Q: What does r²SCAN give for the (001) surface plane of S₄Sb₂Yb (Pnma, no. 62) (top layer Sb, then S and S)?
A: The magnetization integrated within the sphere around each topmost Yb atom is 0.57 μB.

Task: estimate the r²SCAN result for the (001) surface plane of yttrium ruthenium oxide (YRuO₃) (Pnma, no. 62) (top layer 2 O, then O).
Answer: magnetization integrated within the sphere around each topmost Ru atom 1.42 μB

Task: estimate the r²SCAN result for the (021) surface plane of strontium ruthenium oxide (SrRu₃O₉) (P2₁/m, no. 11) (top layer half a layer of O, then O, O, Ru₂O, 3 O, O, SrO, 2 Ru, SrO, O, 3 O, Ru₂O, O, O, 2 O and O).
Answer: magnetization integrated within the sphere around each topmost Ru atom 0.54 μB

Q: What does r²SCAN+U give for the (201) surface plane of cavoite (CaO₇V₃) (top layer O (out of VO), then O, CaO₂, CaVO₂, V (out of VO) and 2 O)?
A: The magnetization integrated within the sphere around each topmost V atom is 0.67 μB.